compound; symmetry; functional; result
YSc₅Al₄ intermetallic; P4/mmm; DFT-r2SCAN; "ε_2^inter(0.5 eV) 53; ε_2^inter(0.75 eV) 41; ε_2^inter(1 eV) 31; ε_2^inter(1.25 eV) 27; ε_2^inter(1.5 eV) 30; ε_2^inter(2 eV) 23"
Cd6 S1 Se2 Te3; C2; DFT-PBEsol; theoretical band gap E_g 0.0 eV
Rb3FeO3; C2/m; r2SCAN+U and HSE06; "optical permittivity ε_opt 2.99; phonon contribution to the static permittivity 6.17; n 1.73; refractive index anisotropy (Δn) 0.131; sub-gap reflectivity R 0.071; clamped-ion polarisability 13.5 Å³ per formula unit"
indium gallium aluminum phosphide InGaAl₂P₄; Pmm2; DFT-r2SCAN; theoretical band gap E_g 1.8 eV